With r2SCAN with HSE06 band edges, we obtain for a molybdenum-on-neodymium antisite (MoNd) in Br1 Mo1 Nd1 O4 (P$\bar{1}$) (most favourable growth environment for this defect, position 2i, (x, y, z) = (0.1, 0.36, 0.23)) (remark: further charges may be stable) a charge-state +1 formation energy (E$_F$ at the VB maximum) of 1.34 eV, a charge-state 0 formation energy (E$_F$ at the VB maximum) of 2.51 eV and a charge-state -1 formation energy (E$_F$ at the VB maximum) of 5.18 eV. Calculations on an aluminum self-interstitial (Al$_\text{i}$) in Al1 Li3 N2 (Ia$\bar{3}$) (in the growth environment that most promotes this defect) with r2SCAN with HSE06 band edges (remark: further charges may be stable) yield a charge-state +1 formation energy (E$_F$ at the VB maximum) of 3.55 eV and a charge-state 0 formation energy (E$_F$ at the VB maximum) of 7.63 eV. With r2SCAN with HSE06 band edges, we obtain for a boron atom occupying a silicon lattice site (BSi) in Ir3 Si5 (P2$_1$/c) (4e site, x = 0.26, y = 0.51, z = 0.71, in the growth limit that most favours the defect) a charge-state 0 formation energy (E$_F$ at the VB maximum) of 1.51 eV and a charge-state -1 formation energy (E$_F$ at the VB maximum) of 1.53 eV. Calculations on an oxygen atom occupying a tellurium lattice site (OTe) in Nb3 Sb2 Te5 (I$\bar{4}$3m) (Wyckoff position 12d at (0.25, 0.5, 0), chemical potential limit that minimizes the defect formation energy) with r2SCAN with HSE06 band edges yield a charge-state +1 formation energy (E$_F$ at the VB maximum) of 2.80 eV, a charge-state 0 formation energy (E$_F$ at the VB maximum) of 3.21 eV, a charge-state -1 formation energy (E$_F$ at the VB maximum) of 4.06 eV and a charge-state -2 formation energy (E$_F$ at the VB maximum) of 5.26 eV. With r2SCAN with HSE06 band edges, we obtain for an oxygen self-interstitial (O$_\text{i}$) in ceria (CeO$_2$) (Fm$\bar{3}$m) (in the growth environment that most promotes this defect) (remark: further charges may be stable) a charge-state +1 formation energy (E$_F$ at the VB maximum) of 1.90 eV, a charge-state 0 formation energy (E$_F$ at the VB maximum) of 2.87 eV and a charge-state -1 formation energy (E$_F$ at the VB maximum) of 5.34 eV. Calculations on a tantalum atom occupying a titanium lattice site (TaTi) in Ba3 O7 Ti2 (Fmm2) (in the growth environment that most promotes this defect) with r2SCAN with HSE06 band edges (remark: further charges may be stable) yield a charge-state +1 formation energy (E$_F$ at the VB maximum) of -3.36 eV. Calculations on an oxygen monovacancy (VO) in ilmenite-type MgTiO$_3$ (in the growth environment that most promotes this defect) with r2SCAN with HSE06 band edges (remark: further charges may be stable) yield a charge-state +2 formation energy (E$_F$ at the VB maximum) of -5.99 eV, a charge-state +1 formation energy (E$_F$ at the VB maximum) of -2.38 eV and a charge-state 0 formation energy (E$_F$ at the VB maximum) of 1.72 eV. With r2SCAN with HSE06 band edges, we obtain for Sn vacancy in BeSnP2 (I-42d) (in the growth that favours it most) (remark: further charges may be stable) a charge-state +2 formation energy (E$_F$ at the VB maximum) of 1.81 eV, a charge-state +1 formation energy (E$_F$ at the VB maximum) of 1.83 eV, a charge-state 0 formation energy (E$_F$ at the VB maximum) of 2.19 eV, a charge-state -2 formation energy (E$_F$ at the VB maximum) of 6.20 eV and a charge-state -3 formation energy (E$_F$ at the VB maximum) of 7.74 eV. With r2SCAN with HSE06 band edges, we obtain for an antimony atom occupying a tin lattice site (SbSn) in C1 N2 O1 Sn2 (Pccn) (chemical potentials set by the host's decomposition products) (remark: further charges may be stable) a charge-state -1 formation energy (E$_F$ at the VB maximum) of 2.85 eV, a charge-state -2 formation energy (E$_F$ at the VB maximum) of 4.32 eV and a charge-state -3 formation energy (E$_F$ at the VB maximum) of 5.70 eV. With r2SCAN+rVV10 with HSE06 band edges, we obtain for an indium-on-scandium antisite (InSc) in In1 Sc1 Se2 (R3m) (in the growth environment that most promotes this defect) (remark: further charges may be stable) a charge-state 0 formation energy (E$_F$ at the VB maximum) of 0.48 eV. With r2SCAN with HSE06 band edges, we obtain for Ca on Ge's site in zinc-blende GeSi (F-43m) (in the growth that favours it most) (remark: further charges may be stable) a charge-state -1 formation energy (E$_F$ at the VB maximum) of 4.88 eV and a charge-state -2 formation energy (E$_F$ at the VB maximum) of 5.61 eV. With r2SCAN+rVV10 with HSE06 band edges, we obtain for Mg vacancy in MgHg2S3 (Imm2) (in the growth that favours it most) a charge-state +4 formation energy (E$_F$ at the VB maximum) of -0.73 eV, a charge-state +3 formation energy (E$_F$ at the VB maximum) of 0.00 eV, a charge-state +2 formation energy (E$_F$ at the VB maximum) of 0.15 eV, a charge-state +1 formation energy (E$_F$ at the VB maximum) of 1.28 eV, a charge-state 0 formation energy (E$_F$ at the VB maximum) of 1.72 eV and a charge-state -1 formation energy (E$_F$ at the VB maximum) of 3.19 eV. With r2SCAN with HSE06 band edges, we obtain for a hydrogen interstitial (H$_\text{i}$) in S3 Sc2 (C2/m) (in the growth environment that most promotes this defect) (remark: further charges may be stable) a charge-state +1 formation energy (E$_F$ at the VB maximum) of -0.09 eV and a charge-state -1 formation energy (E$_F$ at the VB maximum) of 3.64 eV. Calculations on a nitrogen self-interstitial (N$_\text{i}$) in N2 O3 Ti3 (Cm) (chemical potentials set by the host's decomposition products) with r2SCAN with HSE06 band edges yield a charge-state +5 formation energy (E$_F$ at the VB maximum) of -6.40 eV, a charge-state +4 formation energy (E$_F$ at the VB maximum) of -4.35 eV, a charge-state +3 formation energy (E$_F$ at the VB maximum) of -2.97 eV, a charge-state +2 formation energy (E$_F$ at the VB maximum) of -1.27 eV, a charge-state 0 formation energy (E$_F$ at the VB maximum) of 1.69 eV and a charge-state -1 formation energy (E$_F$ at the VB maximum) of 3.36 eV. With r2SCAN+rVV10 with HSE06 band edges, we obtain for a tungsten atom occupying a tantalum lattice site (WTa) in Ag3 S4 Ta1 (P$\bar{4}$3m) (in the growth environment that most promotes this defect) a charge-state +1 formation energy (E$_F$ at the VB maximum) of 0.58 eV, a charge-state 0 formation energy (E$_F$ at the VB maximum) of 1.83 eV and a charge-state -1 formation energy (E$_F$ at the VB maximum) of 4.20 eV. Calculations on an aluminum-on-lanthanum antisite (AlLa) in Al2 La4 O9 (P2$_1$/c) (4e site, x = 0.47, y = 0.58, z = 0.19, in the growth limit that most favours the defect) with r2SCAN with HSE06 band edges (remark: further charges may be stable) yield a charge-state 0 formation energy (E$_F$ at the VB maximum) of 3.06 eV, a charge-state -1 formation energy (E$_F$ at the VB maximum) of 8.42 eV and a charge-state -2 formation energy (E$_F$ at the VB maximum) of 13.97 eV. With r2SCAN+rVV10 with HSE06 band edges, we obtain for a fluorine atom occupying a selenium lattice site (FSe) in 1T-SnSeS (in the growth environment that most promotes this defect) (remark: further charges may be stable) a charge-state +1 formation energy (E$_F$ at the VB maximum) of -0.78 eV. Calculations on a fluorine atom occupying a sulfur lattice site (FS) in As1 Bi2 S2 (C2/m) (most favourable growth environment for this defect, position 4i, (x, y, z) = (0.33, 0, 0.42)) with r2SCAN+rVV10 with HSE06 band edges (remark: further charges may be stable) yield a charge-state +1 formation energy (E$_F$ at the VB maximum) of 0.32 eV and a charge-state -1 formation energy (E$_F$ at the VB maximum) of 1.56 eV. Calculations on a magnesium monovacancy (VMg) in Cd1 Mg4 S5 (I$\bar{4}$m2) (4e site, x = 0, y = 0, z = 0.4, in the growth limit that most favours the defect) with r2SCAN with HSE06 band edges (remark: further charges may be stable) yield a charge-state +4 formation energy (E$_F$ at the VB maximum) of 0.68 eV, a charge-state +3 formation energy (E$_F$ at the VB maximum) of 0.86 eV, a charge-state +2 formation energy (E$_F$ at the VB maximum) of 0.90 eV, a charge-state +1 formation energy (E$_F$ at the VB maximum) of 2.32 eV, a charge-state 0 formation energy (E$_F$ at the VB maximum) of 3.09 eV and a charge-state -1 formation energy (E$_F$ at the VB maximum) of 3.90 eV. Calculations on Cl on O's site in BaMo3O10 (P21/c) (site 4e at 0.43 0.64 0.92, in the growth that favours it most) with r2SCAN with HSE06 band edges (remark: further charges may be stable) yield a charge-state +1 formation energy (E$_F$ at the VB maximum) of -1.29 eV and a charge-state 0 formation energy (E$_F$ at the VB maximum) of 1.87 eV. Calculations on S on Cd's site in HgCd2S3 (Cmc21) (in the growth that favours it most) with r2SCAN+rVV10 with HSE06 band edges (remark: further charges may be stable) yield a charge-state +3 formation energy (E$_F$ at the VB maximum) of 0.99 eV, a charge-state +2 formation energy (E$_F$ at the VB maximum) of 0.75 eV, a charge-state +1 formation energy (E$_F$ at the VB maximum) of 1.09 eV and a charge-state 0 formation energy (E$_F$ at the VB maximum) of 1.79 eV. Calculations on an iron atom occupying a gallium lattice site (FeGa) in Ga2 Ge1 O5 (Cmcm) (in the growth environment that most promotes this defect) with r2SCAN with HSE06 band edges (remark: further charges may be stable) yield a charge-state +2 formation energy (E$_F$ at the VB maximum) of -2.69 eV, a charge-state +1 formation energy (E$_F$ at the VB maximum) of -1.50 eV and a charge-state -1 formation energy (E$_F$ at the VB maximum) of 4.21 eV. With r2SCAN with HSE06 band edges, we obtain for Al on Zn's site in Li2ZnSnSe4 (Pc) (in the growth that favours it most) a charge-state +1 formation energy (E$_F$ at the VB maximum) of -1.15 eV, a charge-state -1 formation energy (E$_F$ at the VB maximum) of 2.98 eV, a charge-state -2 formation energy (E$_F$ at the VB maximum) of 5.69 eV and a charge-state -3 formation energy (E$_F$ at the VB maximum) of 8.56 eV. With r2SCAN+rVV10 with HSE06 band edges, we obtain for a promethium atom occupying an antimony lattice site (PmSb) in Sb1 Sc1 Se3 (R3m) (in the growth environment that most promotes this defect) (remark: further charges may be stable) a charge-state 0 formation energy (E$_F$ at the VB maximum) of 0.36 eV, a charge-state -2 formation energy (E$_F$ at the VB maximum) of 1.81 eV, a charge-state -3 formation energy (E$_F$ at the VB maximum) of 2.88 eV and a charge-state -4 formation energy (E$_F$ at the VB maximum) of 3.56 eV.